Computed values

r2SCAN+rVV10 run on P63/mcm Ti5Si3(10-10) on R-3c AlF3(01-12) (remark: this method failed a lab check: work of separation) finished: work of interfacial separation = 1.25 J m⁻²
r2SCAN+rVV10 run on P63/mmc Os(0001) grown on P4/mmm MnGa(101) finished: work of interfacial separation = 4.64 J m⁻², d_min (film–substrate) = 2.66 Å, contact potential across the interface = 0.861 eV
r2SCAN+rVV10 run on Fm-3m TiC(100) on R-3m SrCN2(01-12) (remark: this method failed a lab check: work of separation) finished: work of interfacial separation = 0.666 J m⁻²
r2SCAN+rVV10 run on P4mm PbTiO3(100) grown on F-43m GaSb(110) finished: work of interfacial separation = 0.63 J m⁻², d_min (film–substrate) = 1.95 Å, interface dipole = -0.55 eV
r2SCAN+rVV10 run on Pb(001) on SiC(10−10) (4H structure) (remark: this method failed its lab check) finished: work of separation (WoS) = 1.67 J m⁻², metal–substrate work of adhesion W_a (not exceeding 2σ_metal) = 0.93 J m⁻², wetting angle = 0 ° [experiment: Pb on SiC: work of adhesion 0.025 J/m² (ceramic, 603 K, liquid metal, reaction-bonded SiC, sessile drop contact angle)]
r2SCAN+rVV10 run on I41/a CaWO4(001) grown on R-3m GeSb2Te4(0001) finished: work of interfacial separation = 0.281 J m⁻², d_min (film–substrate) = 3.22 Å, interface dipole = 0.179 eV
r2SCAN+rVV10 run on P3121 Se(10-10) on R-3 CaSnF6(01-12) finished: work of interfacial separation = 0.25 J m⁻², d_min (film–substrate) = 2.74 Å, interface dipole = -0.35 eV
r2SCAN+rVV10 run on Fd-3m Ge(100) grown on F-43m CdSe(100) finished: work of interfacial separation = 1.39 J m⁻², d_min (film–substrate) = 2.37 Å, interface dipole = -1.06 eV
r2SCAN+rVV10 run on TaB(101) (CrB structure)/W(110) interface finished: work of separation (WoS) = 4.75 J m⁻², metal–substrate work of adhesion W_a (not exceeding 2σ_metal) = 4.75 J m⁻², wetting angle = 78 °, film–substrate separation = 1.84 Å
r2SCAN+rVV10 run on P63mc AlN(0001)A grown on P-3m1 SnS2(0001) finished: work of interfacial separation = 1.36 J m⁻², d_min (film–substrate) = 1.66 Å, interface dipole = -0.77 eV
r2SCAN+rVV10 run on P-421m BaTe3(100) grown on F-43m CdTe(111)B finished: work of interfacial separation = 0.63 J m⁻², d_min (film–substrate) = 2.77 Å, interface dipole = -0.53 eV
r2SCAN+rVV10 run on Pm-3m ScAl3(100) on P63/mmc Co(10-10) finished: work of interfacial separation = 3.66 J m⁻², d_min (film–substrate) = 2.28 Å, contact potential across the interface = -0.46 eV
r2SCAN+rVV10 run on P6/mmm NbAu2(11-20) grown on Fm-3m Co2MnSn(100) finished: work of interfacial separation = 3.84 J m⁻², d_min (film–substrate) = 2.34 Å, contact potential across the interface = 0.651 eV
r2SCAN+rVV10 run on OsO2(101) (rutile structure)/RuAl(110) interface (remark: this method failed its lab check) finished: work of separation (WoS) = 2.88 J m⁻², metal–substrate work of adhesion W_a (not exceeding 2σ_metal) = 2.88 J m⁻², wetting angle = 86 °
r2SCAN+rVV10 run on Pm-3m TlCl(110) grown on P21/c La2SiO5(010), coincidence cell 2 finished: work of interfacial separation = 0.864 J m⁻², d_min (film–substrate) = 2.33 Å, interface dipole = 0.254 eV
r2SCAN+rVV10 run on P4/mmm FeNi(101) grown on Fm-3m Mg2Sn(111) (remark: this method failed a lab check: work of separation) finished: work of interfacial separation = 2.11 J m⁻²
r2SCAN+rVV10 run on Im-3m W(100) grown on P4/mbm Hf3Ge2(100) finished: work of interfacial separation = 5.09 J m⁻², d_min (film–substrate) = 2.64 Å, contact potential across the interface = 0.79 eV
r2SCAN+rVV10 run on Fm-3m Cu(100) grown on Fm-3m BaO(100) (remark: this method failed a lab check: work of separation) finished: work of interfacial separation = 0.821 J m⁻²
r2SCAN+rVV10 run on I4/mcm TiSb2(110) grown on P42/mnm V8N(210) finished: work of interfacial separation = 3.40 J m⁻², d_min (film–substrate) = 2.63 Å, contact potential across the interface = 0.52 eV
r2SCAN+rVV10 run on P63/mmc Nb4AlC3(0001) grown on Pnma BaH2(100) (remark: this method failed a lab check: work of separation) finished: work of interfacial separation = 1.78 J m⁻²
r2SCAN+rVV10 run on Cmcm Hf3AlN(001) on F-43m CdSe(110) (remark: this method failed a lab check: work of separation) finished: work of interfacial separation = 1.83 J m⁻²
r2SCAN+rVV10 run on Pnma BaCeO3(010) grown on Fm-3m PbTe(100) finished: work of interfacial separation = 0.754 J m⁻², d_min (film–substrate) = 2.33 Å, interface dipole = -1.73 eV
r2SCAN+rVV10 run on Fd-3m Ag2MoO4(110) grown on F-43m ZnS(110) finished: work of interfacial separation = 0.82 J m⁻², d_min (film–substrate) = 1.98 Å, interface dipole = -0.41 eV
r2SCAN+rVV10 run on R-3m PtCoO2(0001) grown on Fm-3m Cu(111) finished: work of interfacial separation = 4.94 J m⁻², d_min (film–substrate) = 2.39 Å, contact potential across the interface = 0.210 eV